Crystal & Symmetry & System & Method & Result \\
\hline
GaCuSi$_{2}$O$_{6}$ & No. 146 & P = 10 GPa & HSE & electron effective mass 0.39 electron masses \\
SnCs$_{2}$As$_{2}$Se$_{9}$ & No. 4 & - & r²SCAN+rVV10 & electron density of states mass 0.48 m_e; effective density of conduction states at 300 K 8.4e+18 per cm³; distance to the next conduction band 0.46 eV; hole mass 2.6 m_e; hole density of states mass 3.3 m_e; effective density of valence states at 300 K 1.5e+20 per cm³ \\